First-principles data

Calculations on ordered In₀.₅Ga₀.₅As (R3̄m) (biaxially strained by +1.5% in the (112̄0) plane) with r2SCAN-L yield a DOS within ~0.2 eV of E_F of 0.568 states/eV per atom and a Fermi-surface average of v_F of 7.020 10⁵ m/s.